Within DFT-r2SCAN, BePdTi (space group Pnma, No. 62) is found to have a ρ_calc of 6.85 g/cc, a cohesive energy per atom of 4.65 eV per atom and a N(E_F) of 0.74 per eV per atom.

Within r2SCAN+rVV10, InTlSe2 (space group P63/mmc, No. 194) is found to have a ρ_calc of 7.44 g/cc, an energy above the lowest-energy combination of other phases of 17 meV/atom and a cohesive energy per atom of 3.25 eV per atom. When InTlSe2 (tetragonal, I4/mcm) is measured, the density is 7.18 g/cm³ (single crystal, 293 K).